Computed values

We ran r2SCAN meta-GGA on Ruddlesden-Popper Sr₃Fe₂O₇ and found that its magnetization M is 0.00 μ_B/atom.
We ran r2SCAN meta-GGA on Co₂RuZnC (P4/mmm) and found that its magnetization M is 0.00 μ_B/atom.